Computed values

| Formula | Symmetry | Case | Theory | Remark | Result |
|---|---|---|---|---|---|
| In6Ga2As4SbP3 | Fmm2 | - | hybrid DFT (HSE06) | - | computed energy band gap 0.8 eV |
| Ca3Ga2Al3 | P63/mmc | - | DFT (r2SCAN) | - | modulus of rigidity (G) 34.5 GPa; elastic modulus 84.9 GPa; negative ratio of transverse to axial strain 0.23; crystallographic density Dx 3.13 g cm⁻³; K 52.6 GPa; universal anisotropy index A^U 0.16 |
| BaCaPt2Sn2 | P-3m1 | - | DFT (r2SCAN) | - | Ba-5d N(EF) per eV per Ba atom 0.58; Ca-3d N(EF) per eV per Ca atom 0.36; Pt-5d N(EF) per eV per Pt atom 0.40; Sn-5s N(EF) per eV per Sn atom 0.025; Sn-5p N(EF) per eV per Sn atom 1.01 |
| Pnma GeS(001) on P21/m ZrS3(001) | - | - | r2SCAN+rVV10 | - | work of separation 0.24 J/m2; minimum distance across the interface d_min 3.38 angstrom; interface dipole potential step ΔV 0.14 eV |
| CsPrS2 | P63/mmc | - | hybrid DFT (HSE06) | 4f levels left out | computed smallest direct gap 3.46 eV |
| tetragonal Ni3P(110) on a hexagonal Ru(10-10) substrate | - | - | r2SCAN+rVV10 | - | work of separation 4.23 J/m2; minimum distance across the interface d_min 2.25 angstrom; contact potential difference (CPD) 0.00404 eV |
| MgAl2SiN4 | I-42m | Mg vacancy | DD-RSH-CAM | further charges may be stable | (−/2−) CTL above the VBM 2.96 eV; (−/2−) CTL below the CBM 2.53 eV |
| NdGdS3 | Cmcm | - | DFT (r2SCAN) | - | ΔEf -2.4 eV atom⁻¹ |
| CoAsS | Pmn21 | S vacancy, in the growth that favours it most | r2SCAN with HSE06 band edges | - | defect formation energy at the valence band maximum (q = 0) 2.28 eV; defect formation energy at the valence band maximum (q = -1) 2.52 eV; defect formation energy at the valence band maximum (q = -2) 3.52 eV; defect formation energy at the valence band maximum (q = -3) 4.85 eV |
| ScV3B8 | P6/mmm | - | WC | - | computed energy band gap 0.0 eV |
| Cs2Li2SiTe4 | P-1 | - | r2SCAN+rVV10 | - | ΔEf -1.0 eV atom⁻¹ |
| SnTa3S6 | P63/mcm | - | r2SCAN + SOC | The undoped crystal's own electrons and holes change the coefficient by 10 μV/K or more up to 10²¹ per cm³ at 300 K, up to 10²¹ at 600 K and up to 10²¹ at 900 K, and the second set's often at heavier doping and lower temperature too. Those values hang on the overlap, and on giving electrons and holes the same relaxation time. r2SCAN can close a real gap. HSE06 gives these bands no gap | undoped Seebeck coefficient at 300 K 12 μV K⁻¹; undoped Seebeck coefficient at 600 K 22 μV K⁻¹; undoped Seebeck coefficient at 900 K 32 μV K⁻¹ |
| Sc3Mg | P63/mmc | - | DFT (r2SCAN) | - | Sc-site Vzz 0.68 ×10²¹ V/m²; quadrupole asymmetry parameter for scandium 0.08; absolute value of the nuclear quadrupole coupling constant of scandium 3.61 MHz; max. NQR freq. (Sc) 0.774 MHz; Mg-site Vzz 0.02 ×10²¹ V/m² |
| Zn2Si2AsP3 | C2 | Vac(Zn) center, in the growth environment that most promotes this defect | r2SCAN with HSE06 band edges | further charges may be stable | defect formation energy at the valence band maximum (q = +2) 2.43 eV; defect formation energy at the valence band maximum (q = +1) 2.87 eV; defect formation energy at the valence band maximum (q = 0) 3.10 eV; defect formation energy at the valence band maximum (q = -1) 3.22 eV; defect formation energy at the valence band maximum (q = -2) 3.71 eV |
| ZnWO3F2 | Cmcm | - | r2SCAN shifted to the HSE06 gap | - | n (E ∥ a, λ = 589 nm) 1.98; refractive index at 589 nm for light polarized along b 1.88; index of refraction for c-polarized light (589 nm) 1.97 |
| FePtP | P4/nmm | - | DFT (PBEsol) | - | bulk modulus K 224 GPa |
| tetragonal BaTe3(001) on a cubic TiNiSn(100) substrate | - | - | r2SCAN+rVV10 | - | work of separation 1.68 J/m2; minimum distance across the interface d_min 2.47 angstrom; interface dipole potential step ΔV 0.693 eV |
| K3Sc3SnSe8 | R-3m | - | r2SCAN+rVV10 | - | shortest Sc–Se distance 2.72 angstrom; shortest Sn–Se distance 2.73 angstrom; shortest K–Se distance 3.25 angstrom |
| Ag10Si4O13 | P-1 | - | DFT (r2SCAN) | - | E_above_hull 23 meV atom⁻¹; cohesive energy 4.53 eV atom⁻¹; crystallographic density Dx 6.32 g cm⁻³ |
| LaIrGe3 | I4mm | - | PBEsol + SOC | - | ħω_max 35 meV |
| HfRh2IrB | P4/mmm | - | DFT (r2SCAN) | - | quadrupole asymmetry parameter for hafnium 0.00 |
| Sc3RuC4 (100) | Immm | - | DFT (r2SCAN) | - | γ_surf 2.3 J/m2 |
| CaLa2Se4 | I-42d | - | r2SCAN+rVV10 | - | B/G ratio 1.85; longitudinal sound velocity vL 4.30 km/s; transverse speed of sound 2.41 km/s; average sound speed v_avg 2.68 km/s; Debye temperature θD 269 K; theoretical minimum κL 0.58 W/(m K) |
| Ac4N2Se2S | C2/m | - | r2SCAN+rVV10 | - | mean Ac Bader volume 25.4 Å^3; mean N Bader volume 17.7 Å^3; mean Se Bader volume 38.4 Å^3; mean S Bader volume 27.9 Å^3 |
| orthorhombic TiGe2(010) on a hexagonal Zr(0001) substrate | - | - | r2SCAN+rVV10 | - | work of separation 3.24 J/m2; minimum distance across the interface d_min 2.65 angstrom; contact potential difference (CPD) 0.342 eV |
| Ba3Sc4O9 | R-3 | - | the study of doping limits (r2SCAN, against HSE06's band edges) | - | p-type Fermi-level pinning energy above the valence-band maximum 0.88 eV; n-type dopability limit below the conduction-band minimum (CBM) 0.28 eV |
| TiTaS3 | P21/m | - | DFT (r2SCAN) | - | computed energy band gap 0.0 eV |
| ZrPd2In2 | Pmmn | - | DFT (r2SCAN) | - | unscreened Drude ħω_p 3.84 eV; minimum unscreened ħω_p over polarizations 2.01 eV; position of the lowest plasmon resonance 12.13 eV; −ε1/ε2 at 633 nm 0.19; αs (opaque sample) 44 %; luminous transmittance of a 10 nm thick film 27 % |
| LaMnSi2 | P21/m | - | DFT (r2SCAN) | - | density of states at the Fermi level 0.47 per eV per atom |
| BaCaO2 | Pnma | T/K = 300 | DFT (r2SCAN) | - | lattice thermal conductivity (kL) 3.7 W/(m K); lattice thermal conductivity κl in the absence of isotopic disorder 3.7 W/(m K); lattice thermal conductivity including grain-boundary scattering (100 nm grains) 2.7 W/(m K); lattice heat diffusivity 1.8 mm²/s; CV 2.08 MJ/(m³ K); heat-capacity-weighted anharmonic linewidth (% of frequency) 2.8 |
| Ir2AsO5 | Immm | - | r2SCAN+rVV10 | - | ΔEf -0.9 eV atom⁻¹ |
| L12 Ni3Co | Pm-3m | +0.8% biaxial strain in the (001) plane | SOGGA | - | lowest zone-centre optic mode frequency (negative when imaginary) 208.9 cm⁻¹ |